Computed values

- triclinic Ca4H5Si3B5O20 in No. 1: r2SCAN shifted to the HSE06 gap long-wavelength limit of the optical refractive index n∞ 1.64, high-frequency dielectric constant 2.70, RI at 589 nm 1.65, Δn (long-wavelength limit) 0.024, birefringence (λ = 589 nm) 0.025, V-number 86 [observed: Ca4H5Si3B5O20 (bakerite, P21/c): refractive index = 1.642 (polycrystal, at 589 nm, mean index of biaxial mineral); Ca4H5Si3B5O20 (bakerite, P21/c): size of the birefringence = 0.03 (at 589 nm, natural sample)]
- monoclinic SrPb2O2Te in No. 11: r2SCAN+rVV10 shifted to the HSE06 gap long-wavelength limit of the optical refractive index n∞ 2.77, high-frequency dielectric constant 7.69, RI at 589 nm 3.32, Δn (long-wavelength limit) 0.371, birefringence (λ = 589 nm) 0.900, lowest photon energy with direct absorption coefficient α_dir ≥ 1 μm⁻¹ 2.25 eV
- Ag2SiS3 in C2/c: r2SCAN shifted to the HSE06 gap long-wavelength limit of the optical refractive index n∞ 2.50, high-frequency dielectric constant 6.23, RI at 589 nm 2.71, Δn (long-wavelength limit) 0.269, birefringence (λ = 589 nm) 0.417, lowest photon energy with direct absorption coefficient α_dir ≥ 1 μm⁻¹ 2.21 eV
- rhombohedral K3LiCe3S8 in No. 166: r2SCAN+rVV10 shifted to the HSE06 gap long-wavelength limit of the optical refractive index n∞ 2.33, high-frequency dielectric constant 5.44, RI at 589 nm 2.91, Δn (long-wavelength limit) 0.290, birefringence (λ = 589 nm) 0.767, lowest photon energy with direct absorption coefficient α_dir ≥ 1 μm⁻¹ 2.06 eV